First-principles data

crystal; space group; case; method; cleavage energy [J m⁻²]
Cu2SnCl6; #148; freestanding sheet, layer number N = 1; r²SCAN+rVV10; 0.3
ThOI2; #160; freestanding sheet, layer number N = 1; r²SCAN+D3(BJ); 0.3
WMoS2Se2; #10; freestanding sheet, layer number N = 1; r²SCAN+D3(BJ); 0.5
CrSeBr; P3m1; sheet, 2 layers; r²SCAN+rVV10; 0.3